With Boltzmann equation in the hybrid HSE06, with C's mass set to 36, we obtain for Zr3PdC (space group Cmcm) (temperature: 300, mass of: C, mass: 36.0) (remark: without scattering by electrons; metallic, and in good metals electrons carry most of the heat; the lattice part leaves out scattering by electrons, so may be too high) a HSE06 phonon thermal conductivity in the b direction at 300 K from Boltzmann transport theory with one element's mass artificially altered of 4.22 W m-1 K-1 and a c-axis lattice thermal conductivity κl at T = 300 K from Boltzmann transport with the HSE06 hybrid functional and a modified mass for one element of 7.01 W m-1 K-1.